First-principles data

## Cu2AgIr (space group P4/mmm, No. 123), at 10 GPa
r²SCAN results
change in cell volume: -4.947 %